r²SCAN + SOC predicts that Rb2NaAsBr6 in P2_1/c has a VB spin splitting of 0.00 meV, a linear-in-k valence-band spin-splitting parameter of 0.00 eV Å, a conduction-band spin splitting of 0.00 meV and a spin-splitting parameter α of the conduction band of 0.00 eV Å. r²SCAN+U predicts that WOF3 in P2_12_12_1 has an elastic constant C11 of 40.1 GPa, an elastic constant C12 of 27.8 GPa, an elastic constant C13 of 18.4 GPa, an elastic constant C22 of 92.3 GPa, an elastic constant C23 of 32.1 GPa and an elastic constant C33 of 74.8 GPa. r²SCAN+U gives Y4U2O11 in C2 a b-axis hole mass mh,b of 8.7 mₑ and an effective mass of holes in a direction inclined at 5° to [10−1] of 19 mₑ. PBEsol predicts that FrOsF6 in R-3m ((10-10) in-plane biaxial strain of -1%) has a volume per atom of 19.4 Å³ per atom. r2SCAN predicts that ZrNbNiP in P2_1/m has an average Zr Bader charge of 1.49 e, an average Nb Bader charge of 1.03 e, an average Ni Bader charge of -1.02 e and an average P Bader charge of -1.49 e. PBEsol+D3(BJ) gives GaAlP2 in P-4m2 (uniaxial [100] strain of -1.5%) a volume per atom of 19.9 Å³ per atom. r²SCAN with HSE06 band edges gives HfW2 in contact with GaN(0001) (remark: this method failed its lab check) an electron barrier height of 0.51 eV and a hole barrier height of 2.64 eV. r2SCAN gives the point defect Cd_Hf in a-Al25Hf12.5O62.5 (averaged over sites, EF = E_VBM, μ_Cd and μ_Hf from the hcp metals) (remark: the same calculation in HSE06 failed its lab check; a learned potential made the glass) a defect formation energy (q = 0) of 9.41 eV, a defect formation energy (q = -1) of 10.67 eV and a defect formation energy (q = -2) of 11.35 eV. r2SCAN predicts that SrCaMgIn in F-43m has a volume per atom of 31.7 Å³ per atom. HSE06 + SOC predicts that electrons in the conduction band of CaIn2P2 in R-3m has a maximum power factor divided by relaxation time at room temperature of 18 ×10¹⁰ W/(m K² s), a maximum power factor divided by relaxation time at 600 K of 50 ×10¹⁰ W/(m K² s) and a maximum power factor divided by relaxation time at 900 K of 85 ×10¹⁰ W/(m K² s). r²SCAN+rVV10 gives C18H20N8NiO2 in P-1 a volume per atom of 9.1 Å³ per atom. r2SCAN gives Sr3Ca2Al9 in R-3m a maximum phonon energy of 42 meV. r²SCAN+D3(BJ) gives Ag8CuSn3 in P3m1 (at 2 GPa) a volume per atom of 18.4 Å³ per atom. r2SCAN gives Cs2NaCaF6 in Fm-3m a reflectivity at 450 nm of 3 %, a reflectivity at 550 nm of 2 %, a reflectivity at 633 nm of 2 % and a reflectivity at 650 nm of 2 %. r²SCAN+rVV10 predicts that a-(SnO2)0.66(ZnO)0.34 (remark: a learned potential made the glass) has a gravimetric density of 6.337 g cm⁻³, an elastic modulus (E) of 127.621 GPa, an avg. CN of cations of 5.405, a mean nearest-neighbour bond distance of 2.050 Å and an energy of formation from the elements of -1.712 eV atom⁻¹. r²SCAN+D3(BJ) predicts that Mg3Sn2ZnO6 in P4mm (at 4.5 GPa) (remark: doubtful) has a hole eff. mass (directional harmonic avg.) of 1.656 mₑ. r²SCAN+rVV10 gives Pt2BiTe in P-3m1 an unscreened free-electron (Drude) plasma energy of 4.19 eV, a smallest principal value of unscreened ħω_p of 3.02 eV, a lowest bulk plasmon energy of 15.66 eV, a plasmonic FOM (−Re ε/Im ε) at 633 nm of 0.27, a total solar absorptance of an opaque surface of 38 % and a VLT (10 nm film) of 21 %. r2SCAN predicts that BaSrCd2O2S2 in P3m1 has a number of 3p electrons per sulfur atom in filled states of 5.3 and a S 3p-band center vs. VBM (occupied states) of -1.62 eV. r²SCAN+U gives orthorhombic ErCrO3 (600 K) a heat-carrier mean free path (median) of 36 nm, a median velocity of the phonons responsible for heat conduction of 3.1 km s⁻¹ and a median phonon lifetime (heat-carrying modes) of 11 ps. HSE12s predicts that Mg2PtPd in P4/mmm has a volume per atom of 15.6 Å³ per atom. optPBE-vdW predicts that a neutral H interstitial in Fe2Co5Ni5 in C2/m (36-atom cell, from the pure elements) (remark: doubtful: it includes the strain energy of another functional's geometry) has a formation energy of 0.31 eV. r²SCAN+U predicts that Er2Mo2O7 in I4_1/a has a volume per atom of 12.2 Å³ per atom. MACE-MPA-0 (machine-learned potential) predicts that the point defect O_N in Sr2RhPtN in P4/mmm (1 of 6 replaced) has a ΔE_sub of -2.59 eV. r2SCAN gives BaZn2Si in P6_3/mmc an average DOS within approximately ±0.2 eV of the Fermi level of 0.511 states/eV per atom, a Voigt–Reuss–Hill shear modulus of 20.90 GPa, a modulus of elasticity (Hill average) of 54.77 GPa, a relative energy E_rel (reference: R3m structure) of 24.46 meV per atom, a Voigt-Reuss-Hill Poisson ratio ν_VRH of 0.310 and a polycrystalline longitudinal sound velocity of 3.815 km s⁻¹. r2SCAN predicts that MgMn2S4 in Imma has a computed VBM–CBM gap of 0.13 eV. r²SCAN with HSE06 band edges gives crystalline V3TiN4 on amorphous HfO2 with 7 O/nm² between them (remark: a learned potential made the glass; doubtful) a hole barrier height of 3.677 eV. r2SCAN predicts that AuZr6N4 in Cmcm has an unscreened free-electron (Drude) plasma energy of 3.09 eV, a smallest principal value of unscreened ħω_p of 2.41 eV, a lowest bulk plasmon energy of 15.35 eV, a plasmonic FOM (−Re ε/Im ε) at 633 nm of 0.23, a total solar absorptance of an opaque surface of 41 % and a VLT (10 nm film) of 28 %. r2SCAN gives CaRh2P2 in P-3m1 a Fermi-level density of states of 0.53 per eV per atom. r2SCAN predicts that Ca3Sn2N2 in I4/mmm has a shear modulus of 47.0 GPa, an elastic modulus (E) of 114 GPa, a Poisson's ratio ν of 0.22, a volumetric mass density of 4.57 g cm⁻³, a bulk modulus of 65.9 GPa and an elastic anisotropy (universal index) of 0.08. r2SCAN predicts that In4Bi in P-3m1 (sheared by +1.2% between the [0001] and [11-20] axes) has a nearest-neighbor distance averaged over all atoms of 3.297 Å, a minimum distance from Bi to its nearest neighbors of 3.397 Å and a d_max from Bi to its first coordination shell of 3.477 Å. r2SCAN gives Cu2FeSiS4(120) surface in Pmn2_1 (outermost layer CuS, subsurface SiS and CuS) a computed energy gap at the surface of 0.31 eV. r2SCAN gives B1 YSb a bulk modulus of 64 GPa. Experiment gives YSb (Fm-3m) a bulk modulus of 66 GPa (NaCl type).